DFT results

TaPd12Cu6 [R-3]; r2SCAN meta-GGA; calculated electronic band gap 0.00 eV
BaMgSiS4 [Ama2, no. 40]; r2SCAN meta-GGA; calculated density 2.92 g/cm³; ΔE vs. competing phases 11 meV per atom; cohesive energy 4.49 eV/atom
BaAs2P [C2/m, no. 12], (001)-oriented surface, 13.5 Å thick layer; r2SCAN meta-GGA; surface formation energy 0.66 J/m2
CaCu3Ir4O12 [Im-3]; r2SCAN meta-GGA; O-site field-gradient asymmetry parameter 0.66; magnitude of e²qQ/h at the O site 6.66 MHz; O NQR frequency ν_NQR (highest line) 1.86 MHz
Ag-Au-In compound Ag2Au2In [C2/c, no. 15]; r2SCAN meta-GGA; electronic density of states at the Fermi level N(EF) 0.29 per eV per atom
Mg2Ta2Ir3 [R-3m]; r2SCAN meta-GGA; resistivity–mean free path product along the worst axis 23.6 ×10⁻¹⁶ Ω m²
RhSbSe4 [C2/m, no. 12]; r²SCAN+rVV10; slope of Eg versus pressure -145 meV/GPa; calculated V(dE_g/dV) 4.54 eV; calculated volume deformation potential of the minimum direct band gap 2.93 eV; bulk modulus of elasticity 31.2 GPa
HfCuSn [F-43m]; optB88-vdW (remark: without LO-TO splitting); highest optical phonon frequency at Γ 193 1/cm
scheelite-type KTcO4 [I41/a, no. 88], (101)-oriented surface, O-terminated, with O, Tc and O beneath; r2SCAN meta-GGA; ESS − EV (filled surface states) 0.38 eV; isotropic part of the surface stress tensor (positive for tension) 0.1 N/m
barium platinum oxide BaPt2O4 [P-1, no. 2]; r2SCAN meta-GGA; enthalpy of formation -1.42 eV/atom
Hf2Co3 [Cmce]; r2SCAN meta-GGA; plasma frequency 2.23 eV; Fermi velocity vF (rms) 2.01 ×10⁵ m/s; electrical resistivity times electron MFP 21.6 ×10⁻¹⁶ Ω m²; ωp,min 1.79 eV; maximum plasma energy ħω_p 2.84 eV; product of resistivity and electron mean free path along the most favourable axis 14.0 ×10⁻¹⁶ Ω m²
Ag3PS4 [Pmn21, no. 31]; r²SCAN+SOC; intrinsic Seebeck coefficient at 900 K with DOS scattering -850 μV K⁻¹
Rb2Cd2BiAs [P4mm]; r²SCAN+rVV10; energy above the convex hull 22 meV per atom; cohesive energy 2.11 eV/atom; calculated density 5.88 g/cm³; spin-orbit-corrected formation energy per atom -0.454 eV/atom
Rb-In-Bi compound Rb3InBi2 [Ibam, no. 72]; r²SCAN+rVV10; number of electrons in occupied 4p states per Rb atom 6.0; occupied Rb 4p band centre relative to the VBM -12.20 eV; number of electrons in occupied 5s states per In atom 1.2; occupied In 5s band centre relative to the VBM -4.90 eV; number of electrons in occupied 5p states per In atom 1.9; number of electrons in occupied 6s states per Bi atom 1.7
Ti-Rh-Zn-Ga compound TiRh4Zn2Ga [P4/mmm, no. 123]; r2SCAN meta-GGA; enthalpy of formation -0.78 eV/atom
tantalum telluride TaTe2 [R3m, no. 160]; HSE06 hybrid DFT; magnitude of the largest Ta magnetic moment within atomic spheres 0.53 μ_B